Computed values

r2SCAN gives Zr2Ru5InB2 (P4/mbm) an energy above the hull (EAH) of 0.0 meV per atom, a cohesive energy per atom of 6.34 eV/atom, a D(EF) of 0.63 per eV per atom, a bare linear specific-heat coefficient γb of 14.9 mJ/(mol K²) and a crystal density of 9.80 g/cm3.

r2SCAN predicts that SrIrCuSi2 (I-4m2) has an energy above the hull (EAH) of 93 meV per atom, a cohesive energy per atom of 5.01 eV/atom, a D(EF) of 0.41 per eV per atom, a bare linear specific-heat coefficient γb of 4.80 mJ/(mol K²), a crystal density of 7.52 g/cm3 and an energy of formation including the spin-orbit interaction of -0.576 eV/atom.

r2SCAN gives YPt3Al9 (R32) an energy above the hull (EAH) of 0.0 meV per atom, a cohesive energy per atom of 5.00 eV/atom, a D(EF) of 0.14 per eV per atom, a bare linear specific-heat coefficient γb of 4.3 mJ/(mol K²), a crystal density of 6.69 g/cm3 and an energy of formation including the spin-orbit interaction of -0.885 eV/atom.

r2SCAN gives ordered MoAs0.5P1.5 (Cm) an energy above the hull (EAH) of 31 meV per atom, a cohesive energy per atom of 4.53 eV/atom, a D(EF) of 0.17 per eV per atom, a bare linear specific-heat coefficient γb of 1.17 mJ/(mol K²) and a crystal density of 6.51 g/cm3.

r2SCAN gives Zr2NbZn (P4/mmm) an energy above the hull (EAH) of 55 meV per atom, a cohesive energy per atom of 4.93 eV/atom, a D(EF) of 1.07 per eV per atom, a bare linear specific-heat coefficient γb of 10.08 mJ/(mol K²) and a crystal density of 7.30 g/cm3.

PBEsol+DMFT predicts that PrMnSi (P4/nmm) (on the lattice of PrRhSi) has an electronic specific-heat coefficient γ of 32.85 mJ/(mol K²).

r2SCAN gives Gd2WO6 (P2/c) a vibrational entropy at 50 K of 14.4 J/(mol K), a vibrational entropy at 100 K of 50.4 J/(mol K), a vibrational entropy at 200 K of 124.2 J/(mol K), a vibrational entropy at 298 K of 187.2 J/(mol K), a vibrational entropy at 600 K of 322.2 J/(mol K) and a vibrational entropy at 1000 K of 432.0 J/(mol K).

r2SCAN gives La5IrIn (P4/mmm) an energy above the hull (EAH) of 65 meV per atom, a cohesive energy per atom of 4.64 eV/atom, a D(EF) of 1.10 per eV per atom, a bare linear specific-heat coefficient γb of 18.20 mJ/(mol K²), a crystal density of 7.61 g/cm3 and an energy of formation including the spin-orbit interaction of -0.465 eV/atom.